First-principles data

crystal & space group & system & functional & formation energy with Fermi level in mid gap [eV] \\
\hline
Ga$_4$GeSb$_2$Te & I$\bar{4}$2m & Sb-on-Te antisite (Sb$_\text{Te}$), growth conditions giving the lowest defect formation energy & r2SCAN+rVV10 with HSE06 band edges & -0.18 \\
Ba$_3$NF$_3$ & P2$_1$/m & N interstitial (N$_\text{i}$), at the chemical potentials of the host's decomposition phases & r2SCAN with HSE06 band edges & 0.35 \\